Simulation summary

1. hexagonal diamond (C): PET-OMat-S (machine-learned potential) volume of the unit cell (4 atoms) 22.94 Å³
2. KYSe2 (R-3m, no. 166): LDA volume of the unit cell (hexagonal axes) 322.5 Å³, number of atoms in the cell 12
3. Ti4InN2S (Amm2): r²SCAN volume of the unit cell 212.0 Å³, number of atoms in the cell 16
4. CaMn2Si4O12 (P1, no. 1): r²SCAN+U volume of the unit cell 431.3 Å³, number of atoms in the cell 38
5. Ho6MgFeNi8Sb8 (F-43m, no. 216): r²SCAN volume of the unit cell 1932 Å³, number of formula units Z 4
6. ordered Al0.5Ga1.5O3 (R3, no. 146): GFN1-xTB (tight binding) volume of the unit cell (hexagonal axes, 30 atoms) 309.9 Å³
7. Lu3Y2Pt2Sn (I-42m, no. 121): r²SCAN volume of the unit cell (32 atoms) 792.0 Å³
8. Ge2Sn (P-3m1, no. 164): GFN1-xTB (tight binding) volume of the unit cell 162.1 Å³, number of atoms in the cell 6, volume per atom 27.02 Å³
9. Ta2TiSi3C6 (P3m1, no. 156): PET-MAD-S 1.6 (machine-learned potential) volume of the unit cell 144.4 Å³, number of formula units Z 1
10. InGaSSe (C2/m, no. 12): r²SCAN+rVV10 volume of the unit cell 390.1 Å³, number of formula units Z 4
11. UNiSb2 (P4/nmm, no. 129): BEEF-vdW (remark: not the ground state) volume of the unit cell 178.7 Å³, number of formula units Z 2
12. Fe38O39 (P-1): r²SCAN+U volume of the unit cell (Z = 1) 790.8 Å³
13. TiCo4Cu3 (I4/mmm, no. 139): PET-OMat-S (machine-learned potential) volume of the unit cell 187.0 Å³, number of atoms in the cell 16, volume per atom 11.69 Å³
14. Sc3Ti3Ru2Al4 (I4/mmm, no. 139): GGA-PBEsol volume of the unit cell (Z = 2) 393.1 Å³, volume per atom 16.38 Å³
15. Lu4CS3 (Cmmm, no. 65): r²SCAN volume of the unit cell (16 atoms) 296.3 Å³, volume per atom 18.52 Å³
16. Lu2Te3 (Fddd, no. 70): r²SCAN volume of the unit cell 2665 Å³, number of atoms in the cell 80, volume per atom 33.31 Å³
17. Ta3Mo2 (I4/mmm, no. 139): r²SCAN volume of the unit cell (10 atoms) 169.0 Å³
18. CsLiZn3O4 (Cm, no. 8): HSE volume of the unit cell (Z = 2) 238.7 Å³
19. Na3W2N5 (I41, no. 80): r²SCAN volume of the unit cell (80 atoms) 1257 Å³
20. Cd3HfRh8 (P3m1, no. 156): r²SCAN+rVV10+SOC volume of the unit cell 190.6 Å³, number of formula units Z 1
21. CaHAt (P4/nmm, no. 129): r²SCAN+rVV10 volume of the unit cell (Z = 2) 149.5 Å³
22. MgZn3Si2O8 (Cm, no. 8): r²SCAN+D4 volume of the unit cell 246.5 Å³, number of formula units Z 2
23. FrAlGe (P4/nmm, no. 129): r²SCAN volume of the unit cell 189.9 Å³, number of formula units Z 2
24. Ta9S (P4/nmm, no. 129): r²SCAN+D4 volume of the unit cell (Z = 2) 355.0 Å³, volume per atom 17.75 Å³
25. AgCu2Ge (Fm-3m, no. 225): MS2 volume of the unit cell (16 atoms) 222.4 Å³, volume per atom 13.90 Å³
26. Sr16LaSc31O64 (Cm, no. 8): r²SCAN volume of the unit cell 2849 Å³, number of formula units Z 2
27. Ti2SSe2Te (P3m1, no. 156): r²SCAN+rVV10 volume of the unit cell (6 atoms) 136.3 Å³, volume per atom 22.71 Å³
28. Mg6IrPd2 (P-3m1, no. 164): SCAN+rVV10 volume of the unit cell 150.3 Å³, number of atoms in the cell 9
29. Ag2TlPO4 (I-42m): r²SCAN volume of the unit cell (Z = 2) 237.9 Å³
30. Zr3S5Se (P3m1, no. 156): r²SCAN+D3(BJ) volume of the unit cell 206.4 Å³, number of formula units Z 1
31. YCuSnTeSe2 (Cmcm): r²SCAN+rVV10 volume of the unit cell 609.4 Å³, number of formula units Z 4
32. RbNa2MoF6 (Pnnm, no. 58): r²SCAN+U volume of the unit cell 314.6 Å³, number of atoms in the cell 20